Computed values

At the r²SCAN level, orthorhombic La₃IrO (space group Pnma, no. 62) shows a volume of the conventional unit cell (Z = 4) of 482.4 Å³ and a volume per atom of 24.12 Å³.

At the PET-OMAD-S (machine-learned potential) level, rock-salt YS (space group Fm-3m) shows a unit-cell volume of 162.6 Å³ and a number of atoms in the cell of 8.

According to CHGNet 0.3.0 (machine-learned potential), CuAgGa2Se4 (space group I-4) has a volume of the conventional unit cell of 386.0 Å³, a number of atoms in the cell of 16 and a volume per atom of 24.13 Å³.

At the GGA-PBE level, rhombohedral TaVC₂ (space group R3̄m, no. 166) shows a unit cell volume (hexagonal axes, 12 atoms) of 122.6 Å³ and a volume per atom of 10.21 Å³.

According to GGA-PBEsol, monoclinic La₂Sc₄P₂S (space group Cm, no. 8) has a unit cell volume (18 atoms) of 397.0 Å³.

At the DFT-LDA level, orthorhombic Ge₃Si₇ (space group Imm2, no. 44) shows a volume of the conventional unit cell of 411.6 Å³ and a number of formula units Z of 2.

At the r2SCAN+rVV10 level, orthorhombic CuCdGaS₃ (space group C222₁, no. 20) shows a unit-cell volume of 489.8 Å³ and a number of formula units Z of 4.

At the SevenNet-0+D3(BJ) (machine-learned potential) level, cubic Ba₂ZrTiO₆ (space group Fm3̄m, no. 225) shows a cell volume (40 atoms) of 557.4 Å³.

According to HSE, monoclinic NaTaB₂O₆ (space group Cm, no. 8) has a cell volume V (Z = 2) of 265.4 Å³.

At the r2SCAN+U level, monoclinic Cs₃NiO₂(O₂) (space group P2₁/c, no. 14) shows a unit cell volume (Z = 4) of 820.5 Å³ and a volume per atom of 25.64 Å³.

According to PET-MAD-S 1.6 (machine-learned potential), tetragonal BaWSe₄ (space group I4₁/amd, no. 141) has a unit-cell volume (Z = 4) of 876.1 Å³ and a volume per atom of 36.50 Å³.

At the r²SCAN level, monoclinic VNi₃Pt (space group Cm, no. 8) shows a conventional cell volume of 119.0 Å³ and a number of formula units Z of 2.

According to GGA-PBEsol, rock-salt BaS (space group Fm-3m) has a unit cell volume of 257.5 Å³ and a number of formula units Z of 4.

According to MACE-MPA-0 (machine-learned potential), cubic TaTiSi (space group F4̄3m, no. 216) has a unit-cell volume of 220.2 Å³, a number of formula units Z of 4 and a volume per atom of 18.35 Å³.

According to TM, trigonal Pd₂Zn₃ (space group P3̄m1, no. 164) (remark: doubtful: the cell isn't fully relaxed) has a unit cell volume of 77.92 Å³ and a number of formula units Z of 1.

At the SevenNet-l3i5 (machine-learned potential) level, trigonal TaW₂N₃ (space group P3̄m1, no. 164) shows a conventional cell volume (Z = 1) of 61.00 Å³ and a volume per atom of 10.17 Å³.